| formula | symmetry | method | calculated electronic band gap [eV] |
|---|---|---|---|
| trigonal Sb$_{3}$Ga$_{3}$P$_{2}$As$_{4}$ | P3m1 | HSE | 0.0 |
| SrMg3Zn12S16 | I-43m | evGW0 | 4.1 |